Calculated properties

SrY$_5$ (space group Amm2)
functional: r2SCAN
E above hull: 101 meV per atom
E$_{coh}$ per atom: 3.63 eV/atom
total density of states (TDOS) at E$_F$: 0.93 per eV per atom
bare linear specific-heat coefficient γ$_b$: 13.08 mJ/(mol K²)
mass density: 4.09 g cm⁻³

Hf3CuN (space group Cmcm)
functional: r2SCAN
E above hull: 0.0 meV per atom
E$_{coh}$ per atom: 6.50 eV/atom
total density of states (TDOS) at E$_F$: 0.60 per eV per atom
bare linear specific-heat coefficient γ$_b$: 7.05 mJ/(mol K²)
mass density: 12.87 g cm⁻³
formation energy with SOC: -0.949 eV/atom

SrGe5 (space group Imma)
functional: r2SCAN
E above hull: 163 meV per atom
E$_{coh}$ per atom: 3.66 eV/atom
total density of states (TDOS) at E$_F$: 0.24 per eV per atom
bare linear specific-heat coefficient γ$_b$: 3.42 mJ/(mol K²)
mass density: 5.58 g cm⁻³

Mg8Rh2Ga (space group C2/m)
functional: r2SCAN
E above hull: 49 meV per atom
E$_{coh}$ per atom: 2.78 eV/atom
total density of states (TDOS) at E$_F$: 0.29 per eV per atom
bare linear specific-heat coefficient γ$_b$: 7.6 mJ/(mol K²)
mass density: 3.87 g cm⁻³

Y$_2$GaSn (space group Amm2)
functional: r2SCAN
E above hull: 12 meV per atom
E$_{coh}$ per atom: 4.41 eV/atom
total density of states (TDOS) at E$_F$: 0.64 per eV per atom
bare linear specific-heat coefficient γ$_b$: 6.08 mJ/(mol K²)
mass density: 5.91 g cm⁻³
formation energy with SOC: -0.827 eV/atom

ZrRu3B (space group Pm-3m)
functional: r2SCAN
E above hull: 8 meV per atom
E$_{coh}$ per atom: 6.65 eV/atom
total density of states (TDOS) at E$_F$: 0.42 per eV per atom
bare linear specific-heat coefficient γ$_b$: 5.00 mJ/(mol K²)
mass density: 9.74 g cm⁻³

SrAu$_6$Si (space group R$\bar{3}$m)
functional: r2SCAN
E above hull: 57 meV per atom
E$_{coh}$ per atom: 3.70 eV/atom
total density of states (TDOS) at E$_F$: 0.38 per eV per atom
bare linear specific-heat coefficient γ$_b$: 7.20 mJ/(mol K²)
mass density: 12.49 g cm⁻³
formation energy with SOC: -0.326 eV/atom

SrNi2Si2 (space group Cmcm)
functional: r2SCAN
E above hull: 0.0 meV per atom
E$_{coh}$ per atom: 4.67 eV/atom
total density of states (TDOS) at E$_F$: 0.35 per eV per atom
bare linear specific-heat coefficient γ$_b$: 4.10 mJ/(mol K²)
mass density: 4.82 g cm⁻³

Mn2Au8Zn (space group C2/m)
functional: r2SCAN
E above hull: 26 meV per atom
E$_{coh}$ per atom: 3.41 eV/atom
total density of states (TDOS) at E$_F$: 0.26 per eV per atom
bare linear specific-heat coefficient γ$_b$: 6.8 mJ/(mol K²)
mass density: 15.71 g cm⁻³
formation energy with SOC: -0.206 eV/atom

CaCo$_3$Rh$_4$O$_{12}$ (space group Im$\bar{3}$)
functional: r2SCAN+U
E above hull: 64 meV per atom
total density of states (TDOS) at E$_F$: 0.49 per eV per atom
bare linear specific-heat coefficient γ$_b$: 23.0 mJ/(mol K²)
mass density: 6.71 g cm⁻³

Co$_2$Ni$_3$As$_2$ (space group Ibam)
functional: r2SCAN
E above hull: 110 meV per atom
E$_{coh}$ per atom: 4.27 eV/atom
total density of states (TDOS) at E$_F$: 0.54 per eV per atom
bare linear specific-heat coefficient γ$_b$: 8.96 mJ/(mol K²)
mass density: 9.07 g cm⁻³

Ag$_5$Br$_7$ (space group P$\bar{1}$)
functional: r2SCAN+rVV10
E above hull: 16 meV per atom
E$_{coh}$ per atom: 2.55 eV/atom
total density of states (TDOS) at E$_F$: 0.57 per eV per atom
bare linear specific-heat coefficient γ$_b$: 16.0 mJ/(mol K²)
mass density: 6.04 g cm⁻³

MgRuIrSn (space group F$\bar{4}$3m)
functional: r2SCAN
E above hull: 0.0 meV per atom
E$_{coh}$ per atom: 4.92 eV/atom
total density of states (TDOS) at E$_F$: 0.28 per eV per atom
bare linear specific-heat coefficient γ$_b$: 2.64 mJ/(mol K²)
mass density: 11.66 g cm⁻³
formation energy with SOC: -0.304 eV/atom

ordered Ba$_{0.5}$Sr$_{0.5}$RuGe (space group P4mm)
functional: r2SCAN
E above hull: 10 meV per atom
E$_{coh}$ per atom: 4.54 eV/atom
total density of states (TDOS) at E$_F$: 0.38 per eV per atom
bare linear specific-heat coefficient γ$_b$: 2.64 mJ/(mol K²)
mass density: 6.32 g cm⁻³

Sc$_5$SiSe$_5$ (space group C2/m)
functional: r2SCAN
E above hull: 1 meV per atom
E$_{coh}$ per atom: 5.16 eV/atom
total density of states (TDOS) at E$_F$: 0.23 per eV per atom
bare linear specific-heat coefficient γ$_b$: 5.9 mJ/(mol K²)
mass density: 4.44 g cm⁻³

V$_4$ZnGeN$_2$ (space group P$\bar{6}$m2)
functional: r2SCAN
E above hull: 83 meV per atom
E$_{coh}$ per atom: 4.97 eV/atom
total density of states (TDOS) at E$_F$: 0.45 per eV per atom
bare linear specific-heat coefficient γ$_b$: 8.56 mJ/(mol K²)
mass density: 6.52 g cm⁻³